First-principles data

r2SCAN, at 300 K with vibrations gives Ti₃Al₂O (P4₁32) a r2SCAN volume at 300 K including vibrational effects of 13.75 Å³/atom.